Simulation summary

At the r²SCAN+rVV10 level, C8H20N14Ni in No. 2 shows a shear modulus of 10.1 GPa, a Young's modulus of 26.2 GPa, a Poisson ratio of 0.30, a density of 1.80 g/cm³, a hydrostatic bulk modulus of 18.0 GPa and a universal anisotropy index of 4.1.

According to r²SCAN, K3Ta3Si2O13 in No. 189 has a shear modulus of 81.9 GPa, a Young's modulus of 199 GPa, a Poisson ratio of 0.22, a density of 5.50 g/cm³, a hydrostatic bulk modulus of 115 GPa and a universal anisotropy index of 0.38.

According to r²SCAN, AgCuPtO4 in C2/m has a shear modulus of 36.7 GPa, a Young's modulus of 101 GPa, a Poisson ratio of 0.38, a density of 8.50 g/cm³, a hydrostatic bulk modulus of 141 GPa and a universal anisotropy index of 1.5.

According to r²SCAN, Ti2NbGe2 in No. 127 has a shear modulus of 92.6 GPa, a Young's modulus of 232 GPa, a Poisson ratio of 0.25, a density of 6.87 g/cm³, a hydrostatic bulk modulus of 153 GPa and a universal anisotropy index of 0.19.

At the r²SCAN level, La2Al3Ge in Pmm2 shows a shear modulus of 54.2 GPa, a Young's modulus of 129 GPa, a Poisson ratio of 0.19, a density of 4.85 g/cm³, a hydrostatic bulk modulus of 68.1 GPa and a universal anisotropy index of 0.29.

According to r²SCAN+rVV10, HgZnAs4 in No. 76 has a shear modulus of 28 GPa and a Young's modulus of 73 GPa.

According to r²SCAN+rVV10, InSn3Sb in No. 12 has a shear modulus of 23 GPa and a Young's modulus of 60 GPa.

According to r²SCAN+rVV10, SrSnTeSe in Pmm2 has a shear modulus of 18.3 GPa, a Young's modulus of 46.8 GPa, a Poisson ratio of 0.28, a density of 5.19 g/cm³, a hydrostatic bulk modulus of 35.3 GPa and a universal anisotropy index of 2.8.